Calculated properties

Task: estimate the r2SCAN result for Ba3Ga2N4 (Pnna).
Answer: vibrational entropy at 50 K 33.3 J/(mol K), vibrational entropy at 100 K 90.9 J/(mol K), vibrational entropy at 200 K 186.3 J/(mol K), vibrational entropy at 298 K 257.4 J/(mol K), vibrational entropy at 600 K 400.5 J/(mol K) and vibrational entropy at 1000 K 512.1 J/(mol K)